At the DFT (r2SCAN) level, Na2O8PTbW [#73] shows an EFG V_zz (P) of 1.37 ×10²¹ V/m² and a P-site field-gradient asymmetry parameter of 0.12.

At the r²SCAN+U level, the cesium sodium cerium bromide Cs2NaCeBr6 [#225] shows an EFG V_zz (Cs) of 0.00 ×10²¹ V/m², an EFG V_zz (Na) of 0.00 ×10²¹ V/m², an EFG V_zz (Ce) of 0.00 ×10²¹ V/m², an EFG V_zz (Br) of 5.53 ×10²¹ V/m², a Br-site field-gradient asymmetry parameter of 0.00 and a Br quadrupolar coupling magnitude of 41.3 MHz.